Computed values

- tetragonal MgZnGeO4 (P4122, #91): r2SCAN hydrostatic pressure coefficient of the energy gap 39.9 meV/GPa, calculated bandgap volume deformation potential αV -7.15 eV, calculated logarithmic volume derivative of the minimum direct bandgap -7.14 eV, K 179 GPa